DFT results

Within r2SCAN, trigonal CuMg2TaO5 (P31m) is found to have a conventional cell volume (27 atoms) of 302.4 Å³.
rhombohedral Ag2MgC2O6 (R-3) was studied in LDA, where its conventional cell volume (hexagonal axes) equals 349.6 Å³ and its number of atoms in the cell equals 33.
Within PET-OMat-S+D3(BJ) (machine-learned potential), rhombohedral lithium hexachlorohafnate (Li2HfCl6) (R-3) is found to have a conventional cell volume (hexagonal axes, 27 atoms) of 594.7 Å³.
Within rev-vdW-DF2, triclinic SrPb2O2BrCl (P-1) is found to have a conventional cell volume of 351.6 Å³, a number of formula units Z of 2 and a volume per atom of 25.11 Å³.